formula & symmetry & theory & result \\
\hline
BiSbO$_{3}$ & No. 160 & a calculation of effective masses (r2SCAN on HSE06's structure, without spin-orbit coupling) & hole mass in the lightest direction 0.30 mₑ; hole mass in the heaviest direction 1.27 mₑ; holes' distance to the next band at their edge 2.14 eV; electrons' least distance to the next band, among the states near their edge 0.76 eV; holes' least distance to the next band, among the states near their edge 2.06 eV \\
mercury tungstate & No. 141 & a calculation of effective masses (r2SCAN on HSE06's structure, without spin-orbit coupling) & hole mass in the lightest direction 1.86 mₑ; hole mass in the heaviest direction 1.94 mₑ; holes' distance to the next band at their edge 0.18 eV; electrons' least distance to the next band, among the states near their edge 0.73 eV; holes' least distance to the next band, among the states near their edge 0.07 eV \\
BeCN$_{2}$ & No. 119 & a calculation of effective masses (r2SCAN on HSE06's structure, without spin-orbit coupling) & hole mass in the lightest direction 0.46 mₑ; hole mass in the heaviest direction 1.34 mₑ; holes' distance to the next band at their edge 0.00 eV; least vertical distance from the electrons' band to the next, near its edge, in r2SCAN 1.97 eV; holes' least distance to the next band, among the states near their edge 0.00 eV \\
lithium gallate & No. 141 & a calculation of effective masses (r2SCAN on HSE06's structure, without spin-orbit coupling) & hole mass in the lightest direction 1.34 mₑ; hole mass in the heaviest direction 4.34 mₑ; holes' distance to the next band at their edge 0.03 eV; electrons' least distance to the next band, among the states near their edge 2.49 eV; holes' least distance to the next band, among the states near their edge 0.00 eV \\